Computed values

## CeSb2 (#64)
r2SCAN+rVV10 results
occupation n_5p per Sb atom: 3.4
band center ε_5p − EF of occupied Sb states: -2.37 eV

## Al, (001) surface plane, 10.0 Å film
rSCAN results
remark: doubtful: it includes the strain energy of another functional's geometry
specific surface energy: 1.02 J m⁻²
measured: Al (Fm-3m): mean surface energy 1.14 J/m² (at 23-32% of melting temperature, possibly oxidized surface, void annealing)

## C10H6O6 (C2/c)
r2SCAN+rVV10 shifted to the HSE06 gap results
direct optical absorption onset E_onset at 1 μm⁻¹: 3.24 eV
calculated E_onset − Eg: 0.02 eV
direct optical absorption onset E_onset at 10 μm⁻¹: 3.29 eV
direct optical absorption coefficient α at λ = 589 nm: 0.00 per μm
maximum theoretical PV efficiency for a 0.5-micrometer-thick absorber (direct absorption only): 2.5 %

## Br5ITl2Zr (#107)
evGW@r2SCAN results
calculated bandgap energy: 4.99 eV

## O8Sr3Ta2 (#88)
r2SCAN results
E_form: -3.24 eV per atom

## Ge2SbSr5 (#69), neutral antisite Ge on the Sb sublattice, 32-atom cell, from the pure elements
vdW-DF2 results
remark: doubtful: it includes the strain energy of another functional's geometry
defect formation enthalpy ΔHf: 1.09 eV

## BaAu2SnSeS3 (P1)
r2SCAN+rVV10 results
Ba-projected mean phonon frequency: 66 cm^-1
Au-projected mean phonon frequency: 73 cm^-1
Sn-projected mean phonon frequency: 141 cm^-1
Se-projected mean phonon frequency: 148 cm^-1
S-projected mean phonon frequency: 242 cm^-1

## GeLa2Mg (#123)
r2SCAN results
compression modulus: 49 GPa